r²SCAN predicts that the 119Sn Mössbauer spectrum of BaPd2SnS4 [I-42m] has a Sn isomer shift relative to CaSnO$_{3}$ or SnO$_{2}$ of 1.86 mm/s, a quadrupole splitting ΔE$_{Q}$ of Sn of 0.31 mm/s, a V$_{zz}$(Sn) of -3.73 ×10²¹ V/m² and a quadrupole asymmetry parameter for tin of 0.00.